Computed values

* EuGeSbO6 in P312, #149: DFT-r2SCAN in-plane electron effective mass m*ab 12 m_e, electron m* (∥ c) 9.4 m_e
* non-crystalline hafnium aluminum zirconium oxide (Al/(Hf+Al+Zr) = 0.3, Zr/(Hf+Al+Zr) = 0.22): r2SCAN with HSE06's shift (remark: a learned potential made the glass) calculated Tauc-plot optical bandgap 5.423 eV, optical constant n at 633 nm 2.023
* IrPd2Te6 in P-31m, #162: r2SCAN+rVV10 ħω_p 4.47 eV, vF,rms 8.03 ×10⁵ m/s, ρ·λ 21.3 ×10⁻¹⁶ Ω m², minimum unscreened plasma frequency 3.91 eV, ωp,max 4.73 eV, ρλ product along the best axis 19.5 ×10⁻¹⁶ Ω m²
* Al4PtFe3 in Pmmm, #47: DFT-r2SCAN ħω_p 3.32 eV, vF,rms 4.83 ×10⁵ m/s, ρ·λ 23.0 ×10⁻¹⁶ Ω m², minimum unscreened plasma frequency 1.64 eV, ωp,max 4.66 eV, ρλ product along the best axis 12.8 ×10⁻¹⁶ Ω m²
* Zn8AgMg3 in P3m1, #156: DFT-r2SCAN ε″ (interband, 3 eV) 12, ε″ (interband, 5 eV) 2.4
* RhCaSi3 in I4mm, #107: DFT-PBEsol lowest zone-center optical phonon frequency (negative if imaginary) 148.5 cm⁻¹, phonon-limited in-plane resistivity ρab at 300 K 32.26 μΩ·cm, c-axis ρe-ph at 300 K 26.23 μΩ·cm, EPC constant λ 0.549, electronic MFP λe (T = 300 K) 5.620 nm
* PtNiY2 in Pmc21, #26: DFT-r2SCAN lightness in the CIE L*a*b* color space 79, color coordinate a* -1, yellowness (b*) 3, C* (CIELAB color) 3
* Pd3P2S8 in P-3m1, #164: r2SCAN with spin–orbit coupling intrinsic σ/τ along the a axis at 900 K 0.00039 ×10¹⁸ per Ω m s, σcc/τ at zero doping and T = 900 K 0.00030 ×10¹⁸ per Ω m s
* LaZn(110) (Pm-3m)/AlN(11-20) (P63mc) stack: r2SCAN+rVV10 (remark: this method failed a lab check: work of separation) work of separation per unit area 1.74 J m⁻²
* Cu2S in Imm2, #44: DFT-r2SCAN absorptance averaged over the solar spectrum in the opaque limit 68 %, light transmittance τv of a 10 nm layer 53 %, hyperbolic spectral bandwidth Δ(ħω) 0.00 eV, mean imaginary dielectric constant ε₂ due to interband transitions at wavelengths of 800 to 2500 nm 2.4
* WLaN3 in R3m, #160: DFT-r2SCAN cohesive energy including spin-orbit coupling 6.36 eV/atom
* Al6Mn in Cmcm, #63, -2.4% [010] uniaxial strain: PET-OMat-S (machine-learned potential) mean atomic volume 15 Å³/atom
* Ag3YSe3 in R-3, #148, mobile holes (h⁺): r2SCAN with spin–orbit coupling (remark: The undoped crystal's own electrons and holes change the coefficient by 10 μV/K or more up to 10¹⁸ per cm³ at 900 K, and the second set's often at heavier doping and lower temperature too. Those values hang on the gap, and on giving electrons and holes the same relaxation time. r2SCAN usually makes a gap too narrow. HSE06 gives these bands a gap of 1.49 eV) Seebeck coefficient S at T = 300 K and doping concentration 1e+18 cm⁻³ 499 uV/K, Seebeck coefficient S at T = 300 K and doping concentration 1e+19 cm⁻³ 316 uV/K, Seebeck coefficient S at T = 300 K and doping concentration 1e+20 cm⁻³ 178 uV/K, Seebeck coefficient S at T = 300 K and doping concentration 1e+21 cm⁻³ 54 uV/K
* CdS0.8125Te0.1875/Al0.125Ga0.875As0.1875Sb0.8125 heterostructure on In0.75Ga0.25As(110): HSE06 with spin–orbit coupling valence-band edge of CdS0.8125Te0.1875 above that of Al0.125Ga0.875As0.1875Sb0.8125 -1.419 eV, calculated energy gap of CdS0.8125Te0.1875 1.524 eV, calculated energy gap of Al0.125Ga0.875As0.1875Sb0.8125 0.766 eV
* In2La4CaSrN2 in I4/mmm, #139: BLYP density of states within about 0.4 eV of the Fermi energy 0.600 states/eV per atom, highest zone-center phonon frequency of the computed cell 338.5 cm⁻¹
* GaVHf in P4/nmm, #129: DFT-r2SCAN size of the spin moment per vanadium atom with spin-orbit interaction included 1.12 Bohr magnetons
* raspite (WPbO4): DFT-r2SCAN maximum polar LO phonon wavenumber 902 cm⁻¹
* La5CaSe8 in I-4, #82: r2SCAN+rVV10 ΔEf -2.3 eV/atom
* LiBO4H4 in Pbca, #61: DFT-r2SCAN elastic modulus c44 20.8 GPa, elastic modulus c55 42.0 GPa, elastic modulus c66 25.6 GPa
* SnPdF6 in R-3, #148, at a temperature of 300 K: DFT-r2SCAN median mean free path (MFP) of heat-conducting phonons 21 nm, median group velocity vg of the heat carriers 2.7 km/s, κ-weighted median phonon relaxation time 7.9 ps
* IrPS in P213, #198: DFT-r2SCAN elastic modulus c11 459 GPa, elastic modulus c12 77.3 GPa, elastic modulus c44 113 GPa
* Hf5Mo3O19 in P-1: DFT-r2SCAN bulk modulus K 116 GPa
* In5Rh6Ti in Cmmm, #65: DFT-r2SCAN lightness in the CIE L*a*b* color space 79, color coordinate a* -2, yellowness (b*) 0.00, C* (CIELAB color) 2
* LaAgAl2Si in Imm2: DFT-r2SCAN λ at the reflectance dip 610 nm, reflectance R(λ_dip) 48 %